First-principles data

Calculations on the (201) surface of Ti16C5N3 in Cm with the study of adsorption in HSE06+D4 (starting from r2SCAN's structures) (remark: on one of two sides that nearly tie) yield an adsorption energy ΔE_H calculated with HSE06+D4 of -1.60 eV, an adsorption energy ΔE_N calculated with HSE06+D4 of -4.45 eV and a ΔE_H* − ΔE_N* at the HSE06-D4 level of 2.86 eV.

Calculations on monoclinic Al8FeMg3Si10O36 in C2, No. 5 with r2SCAN+U yield a Fe local moment of 3.52 Bohr magnetons.

With r2SCAN+rVV10, we obtain for monoclinic rubidium lanthanum bismuth sulfide (Rb3LaBi2S6) in C2/m, No. 12 a calculated VBM–CBM gap of 2.57 eV.

Calculations on trigonal GaSrGeH in P3m1, No. 156 (600 K) with r2SCAN yield a median phonon group velocity (heat-carrying modes) of 2.3 km/s.